DFT results

zinc-blende CoO by PBEsol+DMFT at 600 K with no U on the anions, paramagnetic, at long wavelengths → static electronic refractive index (DFT+DMFT) 1.996; vs experimental value: CoO (Fm-3m): refractive index 2.3 (at 589 nm)